At the PBE level, hexagonal Bi2InGaO6 (space group P-6m2) shows a unit-cell volume (10 atoms) of 148.6 Å³ and a volume per atom of 14.86 Å³.